First-principles data

MgZn3S4 (space group P-43m) by DFT (PBEsol) => unit cell volume (8 atoms) 159.7 Å³
Fr2Hg3Te2 (space group C2/m) by r2SCAN+rVV10 => cell volume V 559.7 Å³, number of atoms in the cell 14
Nb4Co8Al3Si (space group P4/mmm) by DFT (r2SCAN) => cell volume V 207.2 Å³, number of formula units Z 1
In5Se5Br3 (space group P3m1) by r2SCAN+rVV10 => conventional cell volume 381.8 Å³, number of formula units Z 1
C2GeSi (space group C2/m) by DFT (PBE) => conventional cell volume 182.0 Å³, number of formula units Z 4, volume per atom 11.37 Å³
CaLaAl2Si2 (space group C2/m) by DFT (PBEsol) => cell volume (Z = 2) 263.4 Å³, volume per atom 21.95 Å³
PtCoNi2Al4 (space group P4mm) by SevenNet-l3i5 (machine-learned potential) => unit-cell volume (8 atoms) 100.9 Å³, volume per atom 12.62 Å³
TaRuO4 (space group P21/c) by DFT (PBE) => cell volume V (12 atoms) 125.2 Å³, volume per atom 10.43 Å³
PdIn2 (space group Fm-3m) by TM => cell volume V (Z = 4) 256.5 Å³, volume per atom 21.38 Å³
ZrPtS2Se2 (space group P2/m) by GFN1-xTB (tight binding) (remark: doubtful: it relaxed to a cell whose proportions differ from the given one's by over 8%) => volume of the conventional unit cell (6 atoms) 123.9 Å³
BiSbSTe2 (space group R3m) by PET-OMat-S+D3(BJ) (machine-learned potential) => cell volume V (hexagonal axes, Z = 3) 448.0 Å³
AgAsSe2 (space group R-3m) by revPBE => volume of the conventional unit cell (hexagonal axes) 269.2 Å³, number of atoms in the cell 12
LaYPd6 (space group Fm-3m) by DFT (r2SCAN) => cell volume (Z = 4) 570.6 Å³
AgBiTeSe (space group R3m) by hybrid DFT (HSE06) => unit cell volume (hexagonal axes) 325.8 Å³, number of formula units Z 3
V2Te3 (space group C2/m) by r2SCAN+D3(BJ) => cell volume (20 atoms) 475.3 Å³
Rh6In2Sn3B2 (space group P-62m) by DFT (r2SCAN) => conventional cell volume 211.0 Å³, number of formula units Z 1
ZrTeFI (space group R3m) by HSE06+D3(BJ) => unit cell volume (hexagonal axes, 12 atoms) 282.9 Å³
Sr2LaSi (space group C2/c) by DFT (r2SCAN) => unit cell volume 5112 Å³, number of formula units Z 32, volume per atom 39.94 Å³
Sn2TeSeO10 (space group C2) by r2SCAN+rVV10 => volume of the conventional unit cell (Z = 2) 410.7 Å³
Ce2AcUO8 (space group Pmmm) by r2SCAN+U => volume of the unit cell 169.7 Å³, number of formula units Z 1
SrYO2Br (space group I4mm) by DFT (r2SCAN) => cell volume 211.9 Å³, number of atoms in the cell 10
Pd2AsTe (space group P21/c) by DFT (r2SCAN) => unit cell volume (16 atoms) 315.5 Å³
Rb2KAg9Au6 (space group Pnma) by DFT (r2SCAN) => unit cell volume 1720 Å³, number of atoms in the cell 72
LaMg3InAs4 (space group P3m1) by r2SCAN+rVV10 => unit cell volume (72 atoms) 1863 Å³, volume per atom 25.88 Å³
LiBeF3 (space group Ibam) by DFT (PBE) => unit-cell volume (Z = 8) 506.8 Å³
YScMg2 (space group R-3m) by DFT (r2SCAN) => unit-cell volume (hexagonal axes) 317.4 Å³, number of formula units Z 3
TiIr3Te6 (space group P-31c) by DFT (r2SCAN) => unit-cell volume (Z = 2) 480.4 Å³, volume per atom 24.02 Å³
ZrTi2NbN4 (space group P4/mmm) by DFT (PBEsol) => unit cell volume 82.63 Å³, number of formula units Z 1
ScAl3 (space group R-3m) by DFT (PBEsol) => unit cell volume (hexagonal axes, Z = 9) 610.0 Å³
Rb2LiFeMo3O12 (space group Pnma) by r2SCAN+U => volume of the unit cell (Z = 4) 1216 Å³
FeCoNi (space group P3m1) by DFT (PBEsol) => cell volume (3 atoms) 31.88 Å³
Cd4ZnS4Te (space group I-4m2) by DFT (r2SCAN) => unit-cell volume (20 atoms) 517.0 Å³, volume per atom 25.85 Å³